| Formula | Symmetry | Theory | Remark | Result |
|---|---|---|---|---|
| Bi7GaO44Ti16 | P1, #1 | r2SCANh | - | unit cell volume 822.8 Å³; number of formula units Z 1; volume per atom 12.10 Å³ |
| CrPS4 | C2/m, #12 | DFT (LDA) | - | unit cell volume 449.2 Å³; number of formula units Z 4; volume per atom 18.72 Å³ |
| Zr2CSn MAX phase | P63/mmc | DFT-PBEsol | - | unit cell volume 140.8 Å³; number of formula units Z 2 |
| AlCaSr | P4/nmm, #129 | DFT-r2SCAN | - | unit cell volume (6 atoms) 215.8 Å³ |
| C3Ga2Sc5 | R-3m, #166 | MACE-MPA-0 (machine-learned potential) | - | unit cell volume (hexagonal axes, Z = 3) 485.4 Å³ |
| As2EuMn2 | P-3m1, #164 | PET-OMat-S (machine-learned potential) | not the ground state | unit cell volume 95.23 Å³; number of formula units Z 1 |
| CdGeN2 | P3m1, #156 | MACE-MPA-0 (machine-learned potential) | - | unit cell volume 56.01 Å³; number of formula units Z 1 |
| Sr2Cu4ZnSi3 | P-4m2 | DFT-r2SCAN | - | unit cell volume 174.7 Å³; number of atoms in the cell 10; volume per atom 17.47 Å³ |
| AlRh2Ta | Fm-3m, #225 | DFT-HSE06 | - | unit cell volume (16 atoms) 236.4 Å³ |
| AgBiTe2 | R3m | PBE0 | doubtful: it relaxed to a cell whose proportions differ from the given one's by over 8% | unit cell volume (hexagonal axes) 452.0 Å³; number of atoms in the cell 12 |
| Br2CaINa | Cmcm, #63 | DFT-r2SCAN | - | unit cell volume 646.6 Å³; number of atoms in the cell 20 |
| Al5As3GaN3 | P3m1, #156 | DFT-r2SCAN | - | unit cell volume (Z = 1) 191.2 Å³ |
| Sb5Te4 | C2/m, #12 | DFT-r2SCAN | - | unit cell volume (Z = 2) 595.3 Å³ |
| HPTi | F-43m, #216 | MACE-MPA-0 (machine-learned potential) | - | unit cell volume 168.8 Å³; number of formula units Z 4; volume per atom 14.07 Å³ |
| Ag2Ba | P6/mmm, #191 | HSE03 | - | unit cell volume 91.88 Å³; number of formula units Z 1 |
| CGaTaZr | P-3m1, #164 | MS1 | - | unit cell volume 122.9 Å³; number of atoms in the cell 8; volume per atom 15.36 Å³ |
| CdI2-type Cl2Mg | - | vdW-DF-cx | - | unit cell volume (3 atoms) 68.28 Å³ |
| Ni3Cd2In | P6/mmm | DFT-r2SCAN | - | unit cell volume 101.3 Å³; number of atoms in the cell 6 |
| ordered Na0.5Li0.5AlSe2 | C222_1, #20 | DFT-PBEsol | - | unit cell volume 804.6 Å³; number of atoms in the cell 32; volume per atom 25.14 Å³ |
| AlAu5Cd | P4/mmm, #123 | r2SCAN+SOC | - | unit cell volume 126.2 Å³; number of formula units Z 1; volume per atom 18.03 Å³ |
| BrCeN | P4/nmm, #129 | r2SCAN+rVV10 | - | unit cell volume (Z = 2) 123.4 Å³; volume per atom 20.57 Å³ |
| K14Ni2O9 | P1, #1 | PBE+U | - | unit cell volume (25 atoms) 523.0 Å³ |
| MoNi3Ru3Ti | P4mm, #99 | MACE-MPA-0 (machine-learned potential) | - | unit cell volume 105.9 Å³; number of atoms in the cell 8 |
| AlMoN4W2 | P3m1, #156 | r2SCAN+SOC | - | unit cell volume (Z = 1) 91.27 Å³ |
| Li4RaSb2 | R-3m, #166 | PBEsol+SOC | - | unit cell volume (hexagonal axes) 523.7 Å³; number of formula units Z 3; volume per atom 24.94 Å³ |
| La6MoSe12 | R-3 | PET-OMAD-S (machine-learned potential) | - | unit cell volume (hexagonal axes, Z = 3) 1608 Å³ |
| CoTeSeCl2 | Cm | r2SCAN+rVV10 | - | unit cell volume (40 atoms) 922.8 Å³ |
| AsAu2Ca2P | Cm, #8 | DFT-HSE06 | - | unit cell volume 264.1 Å³; number of formula units Z 2 |
| alpha-BaO8P2Sn | - | DFT-PBE | - | unit cell volume 353.9 Å³; number of atoms in the cell 24; volume per atom 14.75 Å³ |
| CLa3Sb | Pm-3m, #221 | r2SCAN+SOC | - | unit cell volume (Z = 1) 139.7 Å³; volume per atom 27.95 Å³ |
| NiSi2 | I4/mcm | DFT-PBEsol | - | unit cell volume (Z = 4) 146.9 Å³ |
| CaCdGe | P-62m, #189 | DFT-PBEsol | - | unit cell volume (Z = 3) 201.3 Å³ |